Calculated properties

Crystal; Symmetry; Functional; Remark; Result
Co₃Li₆I₁₄; P1̄, no. 2; r²SCAN+rVV10; -; unit-cell volume (23 atoms) 676.0 Å³
GaMn; I4₁/amd, no. 141; PBEsol; -; conventional cell volume (8 atoms) 106.2 Å³
BaGeSi; R3m; PBE; -; "unit cell volume (hexagonal axes) 259.6 Å³; number of atoms in the cell 9"
Mn7As4; P-6m2; r2SCAN; -; cell volume V (11 atoms) 163.7 Å³
SbSeCl; P3m1; PET-MAD-S 1.6+D3(BJ) (machine-learned potential); -; "volume of the unit cell 82.76 Å³; number of formula units Z 1"
PbFCl-type CaBrF; -; rev-vdW-DF2; -; volume of the unit cell (6 atoms) 120.2 Å³
TiSnBa₂O₆; Fm3̄m, no. 225; rigid-ion Morse (force field); -; "cell volume V (40 atoms) 536.0 Å³; volume per atom 13.40 Å³"
ThGeS; I4/mmm, no. 139; r²SCAN+rVV10; -; "unit cell volume 267.2 Å³; number of atoms in the cell 12"
Al6P2AsSb3; P3m1; PBEsol; -; "unit cell volume 299.9 Å³; number of formula units Z 1"
L11 CuNi; -; SevenNet-0 (machine-learned potential); -; "unit cell volume (hexagonal axes) 67.13 Å³; number of formula units Z 3"
BaSn5; P6/mmm; revPBE; -; "unit cell volume 190.1 Å³; number of atoms in the cell 6"
NbGdSiN₄; Cc, no. 9; r²SCAN+rVV10; -; unit-cell volume (Z = 4) 406.6 Å³
PdGeO₄; P2/m, no. 10; r2SCAN; -; conventional cell volume (6 atoms) 59.82 Å³
V₂ZnO₄; I4₁/amd, no. 141; SevenNet-l3i5 (machine-learned potential); -; "cell volume V 313.4 Å³; number of formula units Z 4"
MnIrBi₂O₆; P4mm, no. 99; MACE-MPA-0 (machine-learned potential); doubtful: it relaxed to a cell whose proportions differ from the given one's by over 8%; "conventional cell volume 142.4 Å³; number of atoms in the cell 10"
PtInAl; F-43m; PET-MAD-S 1.6 (machine-learned potential); -; conventional cell volume (12 atoms) 236.0 Å³
TiTe; P6̄m2, no. 187; HISS; -; "cell volume 40.88 Å³; number of formula units Z 1"
Ga₃ZnLa; I4̄m2, no. 119; MACE-MPA-0 (machine-learned potential); -; cell volume V (Z = 2) 202.0 Å³
MnH₆S₄O₁₆; P2₁/c, no. 14; r²SCAN+U+rVV10; -; "conventional cell volume 583.7 Å³; number of formula units Z 2"
RaFe₂O₃(OH)₂·9H₂O; P1̄, no. 2; r²SCAN+U+rVV10; -; volume of the unit cell (74 atoms) 624.6 Å³
Gd₂LiSiB₃O₁₀; P2₁, no. 4; r2SCAN; -; "unit cell volume 327.1 Å³; number of formula units Z 2"
HfTiSnSiO8; Pmmm; MACE-MPA-0 (machine-learned potential); -; "unit cell volume 133.5 Å³; number of formula units Z 1; volume per atom 11.12 Å³"
cubic pyrochlore Ta₂Ca₂O₇; -; r²SCAN+rVV10; -; volume of the conventional unit cell (Z = 8) 1126 Å³
Sn₃Cu₃LiO₈; R3̄m, no. 166; r2SCAN; -; volume of the unit cell (hexagonal axes, Z = 3) 594.5 Å³
AgAl; P4/mmm, no. 123; PBE; -; "volume of the conventional unit cell 34.02 Å³; number of atoms in the cell 2; volume per atom 17.01 Å³"
PtCo; P4/nmm, no. 129; r2SCAN; -; "unit cell volume 52.86 Å³; number of formula units Z 2"
Mg2VO3; Cm; r²SCAN+U; -; "unit cell volume 574.2 Å³; number of atoms in the cell 60; volume per atom 9.570 Å³"
GaMn₅O₈; I4̄m2, no. 119; r2SCAN; -; "conventional cell volume 307.7 Å³; number of atoms in the cell 28"
orthorhombic SiS₂; Ibam, no. 72; PET-MAD-S 1.6+D3(BJ) (machine-learned potential); -; volume of the unit cell (Z = 4) 295.7 Å³
RhMoP; Pnma, no. 62; r2SCAN; -; "unit-cell volume 162.6 Å³; number of formula units Z 4"
Cd₄SSe₂Te; P4̄m2, no. 115; MACE-MPA-0+D3(BJ) (machine-learned potential); -; "conventional cell volume 234.8 Å³; number of formula units Z 1"
Co₄YBaP₄; P4/mmm, no. 123; PBEsol; -; "cell volume V 151.2 Å³; number of formula units Z 1"